DFT results

formula; symmetry; theory; remark; result
CaCl2·6H2O; P321, trigonal; r2SCAN+rVV10 and r2SCAN; signs depend on the cell's orientation; "e11 coefficient -0.02 C/m²; e14 coefficient -0.03 C/m²"
ordered Cu2Cd0.5Zn0.5SnS4; P-42m, tetragonal; r²SCAN; signs depend on the cell's orientation; "e14 coefficient 0.27 C/m²; e36 coefficient 0.13 C/m²"
TaSrAsO6; P312, trigonal; r²SCAN; signs depend on the cell's orientation; "e14 coefficient -0.16 C/m²; e22 coefficient 0.22 C/m²"
CoCaTeO6; C2, monoclinic; r2SCAN+U and HSE06; signs depend on the cell's orientation; "e34 coefficient 0.05 C/m²; e36 coefficient 0.01 C/m²"
PdBaO3; P63mc, hexagonal; r²SCAN; signs depend on the cell's orientation; "e15 coefficient 0.27 C/m²; e31 coefficient 1.00 C/m²; e33 coefficient 1.98 C/m²"
MnNa6S4; P63mc, hexagonal; r2SCAN and HSE06; signs depend on the cell's orientation; "e15 coefficient 0.14 C/m²; e31 coefficient 0.15 C/m²; e33 coefficient -0.35 C/m²"
PtSrTeO6; P312, trigonal; r²SCAN; signs depend on the cell's orientation; "e14 coefficient -0.06 C/m²; e22 coefficient -0.24 C/m²"
Li2VO6P; Pna21, orthorhombic; r²SCAN; signs depend on the cell's orientation; "e15 coefficient 0.07 C/m²; e24 coefficient 0.48 C/m²; e31 coefficient 0.15 C/m²; e32 coefficient 0.33 C/m²; e33 coefficient 0.05 C/m²"
ZnNa2Si3O8; P21, monoclinic; r²SCAN; signs depend on the cell's orientation; "e34 coefficient 0.03 C/m²; e36 coefficient 0.07 C/m²"